Computed values

| Compound | Symmetry | Functional | Remark | Result |
|---|---|---|---|---|
| cubic cuprous oxide | Fm$\bar{3}$m | DFT (r2SCAN) | - | volume of the conventional unit cell (Z = 4) 132.0 Å³ |
| tetragonal AsIn$_{2}$Sb | I$\bar{4}$2d | DFT (r2SCAN) | - | volume of the conventional unit cell 507.6 Å³; number of formula units Z 4 |
| InGa2P2As | Imm2 | GFN1-xTB (tight binding) | - | volume of the conventional unit cell (Z = 2) 284.9 Å³ |
| cubic lithium thiophosphate | P$\bar{4}$3m | r2SCAN+rVV10 | - | volume of the conventional unit cell (Z = 1) 208.0 Å³; volume per atom 26.00 Å³ |
| monoclinic CuO$_{3}$Zn$_{2}$ | Cc | DFT (r2SCAN) | - | volume of the conventional unit cell (24 atoms) 274.1 Å³; volume per atom 11.42 Å³ |
| monoclinic Se$_{4}$Te$_{2}$Ti$_{2}$Zr | C2/m | r2SCAN+D3(BJ) | - | volume of the conventional unit cell (Z = 2) 450.1 Å³; volume per atom 25.01 Å³ |
| NaCl-type lanthanum antimonide | - | BLYP | - | volume of the conventional unit cell 297.5 Å³; number of atoms in the cell 8; volume per atom 37.19 Å³ |
| KAu2 | Imma | HISS | - | volume of the conventional unit cell 313.0 Å³; number of formula units Z 4 |
| orthorhombic BiIn$_{2}$LaO$_{6}$ | Imm2 | DFT (r2SCAN) | - | volume of the conventional unit cell (Z = 2) 280.9 Å³ |
| monoclinic praseodymium calcium oxyborate | Cm | DFT (r2SCAN) | - | volume of the conventional unit cell (36 atoms) 461.9 Å³ |
| Pt5Se9Te | Cm | r2SCAN+D3(BJ) | - | volume of the conventional unit cell 639.2 Å³; number of formula units Z 2 |
| triclinic C$_{20}$H$_{14}$N$_{4}$ | P$\bar{1}$ | rVV10 | doubtful: the cell isn't fully relaxed | volume of the conventional unit cell 366.3 Å³; number of formula units Z 1 |
| orthorhombic GeKO$_{4}$Rh | Imma | DFT (r2SCAN) | - | volume of the conventional unit cell (28 atoms) 344.4 Å³ |
| tetragonal Fe$_{3}$NiPt | P4mm | DFT (PBEsol) | - | volume of the conventional unit cell 119.9 Å³; number of atoms in the cell 10; volume per atom 11.99 Å³ |
| monoclinic LiNaSe$_{2}$Zn | C2/m | hybrid DFT (HSE06) | - | volume of the conventional unit cell (Z = 4) 449.1 Å³ |
| tetragonal CrCu$_{3}$ | I4/mmm | hybrid DFT (HSE06) | - | volume of the conventional unit cell 104.6 Å³; number of formula units Z 2; volume per atom 13.08 Å³ |
| cubic ordered Mg$_{0.75}$Cd$_{0.25}$Se | P$\bar{4}$3m | DFT (r2SCAN) | - | volume of the conventional unit cell (8 atoms) 214.6 Å³ |
| γ-nickel orthosilicate | - | hybrid DFT (HSE06) | - | volume of the conventional unit cell (Z = 8) 520.8 Å³; volume per atom 9.300 Å³ |
| chalcopyrite lithium indium diselenide | - | DFT (r2SCAN) | - | volume of the conventional unit cell (16 atoms) 421.2 Å³ |
| Ni2Cu4Sn5 | C2/c | DFT (LDA) | - | volume of the conventional unit cell 715.9 Å³; number of formula units Z 4 |
| K2NiF4-type potassium tetrafluorocobaltate(II) | - | r2SCAN+rVV10 | - | volume of the conventional unit cell (14 atoms) 210.4 Å³; volume per atom 15.03 Å³ |
| rhombohedral C$_{2}$Hf$_{3}$Zr | R$\bar{3}$m | DFT (r2SCAN) | - | volume of the conventional unit cell (hexagonal axes) 594.3 Å³; number of formula units Z 6; volume per atom 16.51 Å³ |
| orthorhombic B$_{2}$Mo$_{2}$Rh | Immm | DFT (r2SCAN) | - | volume of the conventional unit cell 111.1 Å³; number of atoms in the cell 10; volume per atom 11.11 Å³ |
| ScPt2 | I4/mmm | DFT (r2SCAN) | - | volume of the conventional unit cell (Z = 2) 101.6 Å³; volume per atom 16.93 Å³ |
| cubic Br$_{6}$Cs$_{3}$Sb | Fm$\bar{3}$m | DFT (LDA) | - | volume of the conventional unit cell (40 atoms) 1724 Å³ |
| Zr3S2Se4 | P-3m1 | rVV10 | - | volume of the conventional unit cell (Z = 1) 226.1 Å³ |
| MgPd3In4 | Im-3m | r2SCAN+rVV10 | - | volume of the conventional unit cell 288.6 Å³; number of formula units Z 2 |
| orthorhombic H$_{11}$Na$_{2}$Ta$_{3}$W$_{6}$ | Imm2 | DFT (r2SCAN) | - | volume of the conventional unit cell (44 atoms) 458.5 Å³ |
| monoclinic AlGa$_{2}$InSe$_{6}$ | Cm | MACE-MPA-0 (machine-learned potential) | - | volume of the conventional unit cell (20 atoms) 491.8 Å³ |
| monoclinic Ba$_{4}$LiPt | C2/m | DFT (PBEsol) | - | volume of the conventional unit cell 575.1 Å³; number of formula units Z 2 |
| L12 Pt$_{3}$Zn | Pm$\bar{3}$m | DFT (PBE) | - | volume of the conventional unit cell 60.64 Å³; number of atoms in the cell 4 |
| monoclinic Cu$_{3}$Pt$_{7}$ | C2 | EAM (force field) | - | volume of the conventional unit cell 275.6 Å³; number of atoms in the cell 20 |